We ran r2SCAN meta-GGA on Zr5Co2Au2 (space group Cmce, #64) and found that its convex hull distance ΔE_hull is 96 meV/atom, its cohesive energy of the solid is 5.30 eV atom⁻¹, its total DOS at the Fermi energy is 0.87 per eV per atom, its bare Sommerfeld coefficient is 18.36 mJ/(mol K²), its D_calc is 9.34 g cm⁻³ and its ΔHf (incl. SOC) is -0.348 eV atom⁻¹.